Ca2Pd2Cu (No. 71); r²SCAN; net moment: 0.00 μB/formula unit
Ta3CoB4 (No. 63); r²SCAN; total magnetic moment: 0.00 μB/formula unit
Rb2NbMnF6 (No. 225); SCAN+rVV10 (remark: doubtful: a reported test of magnetic order or of stability may not show what is said of it; another spin order may be lower); total magnetic moment per formula unit: 2.0 μB
PbIn16Se7S16 (No. 8); HSEsol; net magnetic moment: 0.00 μB per formula unit
NaCo2Ga3O8 (Pmna); r²SCAN; net magnetic moment: 0.00 μB per formula unit
LiScSi2O6 clinopyroxene (No. 14); r²SCAN; total spin moment: 0.00 μB per formula unit
PtBe12 (No. 139); r2SCAN+rVV10; net moment per formula unit: 0.00 μB
Fe2Co2N (No. 123); GGA-PBE; total magnetic moment per formula unit: 7.83 μB
NaLa2FeO6 (No. 148); LAK (remark: other calculations of this phase find no net moment); net magnetic moment: 3.0 μB/formula unit
CaLaMn2Si2 (P4mm); r²SCAN; net moment: 0.00 μB/formula unit
RbCuTe (No. 198); GGA-PBEsol; total spin moment per formula unit: 0.00 μB
YAcF6 (No. 174); r²SCAN; magnetic moment per formula unit: 0.00 μB
GaS (No. 160); HSE06+D3; magnetic moment: 0.00 μB per formula unit
PtFe (No. 221); r²SCAN (remark: not the ground state); total magnetic moment per formula unit: 3.6 μB
Y2NF3 (No. 13); r²SCAN; total magnetic moment: 0.00 μB per formula unit
K3TmSb2 (No. 206); r²SCAN (remark: 4f moments left out); net magnetisation per formula unit: 0.00 μ_B
Fe2CoPb (F-43m); revTPSS (remark: another spin order may be lower); total magnetic moment: 5.82 μB/formula unit
Tl2Pb5F12 (No. 139); r2SCAN+rVV10; magnetic moment: 0.00 μB/formula unit
monoclinic CuF2; r²SCAN; magnetic moment: 0.00 μB per formula unit
Mn2Sn3O8 (No. 186); r2SCAN+U; total spin moment per formula unit: 0.00 μB
Cs2Au2CdBi2 (No. 139); r²SCAN; net moment: 0.00 μB/formula unit
Hf2Zn (No. 139); r²SCAN; magnetic moment per formula unit: 0.00 μB
CsNaSi2 (No. 15); r²SCAN; net magnetisation per formula unit: 0.00 μ_B
NiCo2Pd (No. 156); HSE (remark: another spin order may be lower); magnetic moment: 4.79 μB/formula unit